First-principles data

When strontium bismuth copper sulfide (SrBiCuS3) (Cmcm) is calculated with r²SCAN (remark: elastically unstable), the density is 5.56 g/cm³.

We ran r²SCAN on Ca2Pd3Au4 intermetallic (Fmmm) and found that its density is 11.6 g/cm³.